[DFT (r2SCAN)] Na2IrN in P-3m1: total magnetic moment = 0.00 μB/formula unit
[DFT (r2SCAN)] V3Rh6Ga in P21/m: total magnetic moment = 0.00 μB/formula unit
[r2SCAN+rVV10] ScAl5C4O in R3m: total magnetic moment = 0.00 μB/formula unit
[HSE12] TiTaNiGa5 in P4/mmm (remark: another spin order may be lower): total magnetic moment = 3.13 μB/formula unit